AgIn4AlSe8 (P-42m) by HSE06 => calculated lowest direct bandgap 1.46 eV, calculated band gap in the presence of spin-orbit coupling 1.35 eV
ordered Hf0.5Ti0.5Ni (P21/m) by r2SCAN (remark: metallic, and in good metals electrons carry most of the heat) => ratio of bulk modulus to shear modulus 3.70, vl 4.79 km s⁻¹, vt 2.13 km s⁻¹, average sound speed v_avg 2.41 km s⁻¹, Debye temperature 292 K, minimum lattice contribution to the thermal conductivity 0.84 W/m·K
Ca2FeNi3P4 (P-4m2) by PET-OMat-S (machine-learned potential) (remark: not the ground state) => atomic volume 15 Å³/atom
LaS(100) grown on cubic CdS(100) by r²SCAN+rVV10 => smallest cross-interface atomic separation 2.77 Å, interfacial dipole energy -4.51 eV